DFT results

- Pt$_6$Ba$_2$GeAs in R$\bar{3}$m: PET-MAD-S 1.6 (machine-learned potential) E$_{form}$ -0.75 eV per atom
- PdCoBa$_2$O$_6$ in C2/m: r2SCAN+U E$_{form}$ -1.80 eV per atom
- Co$_4$MnEr in F$\bar{4}$3m: PET-OMat-S (machine-learned potential) E$_{form}$ -0.12 eV per atom
- BaCrCuAs2 in I-4m2: r²SCAN E$_{form}$ -0.72 eV per atom
- Ga$_3$B$_2$P$_5$ in Imm2: BLYP (remark: doubtful: it includes the strain energy of another functional's geometry) E$_{form}$ -0.24 eV per atom
- VInTl$_2$Cl$_6$ in P$\bar{1}$: r2SCAN+U+rVV10 E$_{form}$ -1.25 eV per atom
- Ga5N3As2 in R3m: LDA (remark: doubtful: it includes the strain energy of another functional's geometry) E$_{form}$ -0.28 eV per atom
- Ga$_3$Ba$_7$O$_2$ in Cmmm: HSE06 E$_{form}$ -1.01 eV per atom